1. monoclinic Cu<sub>2</sub>Au<sub>8</sub>Mn in C2/m, +0.75% biaxial strain in the (100) plane: PBEsol net magnetic moment μ 0.37 Bohr magnetons per atom
2. monoclinic Ni<sub>2</sub>NaP<sub>3</sub>O<sub>10</sub> in P2<sub>1</sub>/m: r²SCAN+U net magnetic moment μ 0.00 Bohr magnetons per atom
3. W2NbVTe8 in Imm2: LDA net magnetic moment μ 0.12 Bohr magnetons per atom
4. cubic ordered Hg<sub>0.875</sub>Cd<sub>0.125</sub>Ga<sub>2</sub>O<sub>4</sub> in P-43m: r2SCAN net magnetic moment μ 0.00 Bohr magnetons per atom
5. trigonal SnIn<sub>4</sub>Fe<sub>6</sub>MnO<sub>18</sub> in P312: r²SCAN+U net magnetic moment μ 0.17 Bohr magnetons per atom
6. orthorhombic PbCoMn<sub>2</sub> in Imm2: r2SCAN net magnetic moment μ 0.00 Bohr magnetons per atom
7. monoclinic TiPuF<sub>7</sub> in P2<sub>1</sub>: r2SCAN net magnetic moment μ 0.56 Bohr magnetons per atom
8. VSnTeS2Se in Cm: r²SCAN+rVV10 net magnetic moment μ 0.22 Bohr magnetons per atom